First-principles data

According to HSE06 fit to orders, Monte Carlo, Cs2NiFeO4 [P-1, triclinic] (transition: Néel) has a Néel temperature from HSE06 energy mapping of 826 K.

According to HSE06 fit to orders, Monte Carlo, SrYCuFeO5 [P4mm, tetragonal] (couplings: orders-hse06, transition: Néel, kelvin: 300) (remark: classical, and 686 K with the quantum factor) has a Néel temperature from HSE06 energy mapping of 311 K.